{"compound": "LaSc3Ag2", "space_group": "P4/mmm", "method": "r2SCAN", "net magnetic moment [μB per atom]": 0.00}
{"compound": "Mg2FeTaN4", "space_group": "P2/m", "method": "HSE06", "remark": "not the ground state", "net magnetic moment [μB per atom]": 0.00}
{"compound": "Mo4C", "space_group": "P21/c", "method": "r2SCAN", "net magnetic moment [μB per atom]": 0.00}
{"compound": "Cu3Os4O12", "space_group": "P2/m", "method": "r²SCAN+U", "net magnetic moment [μB per atom]": 0.07}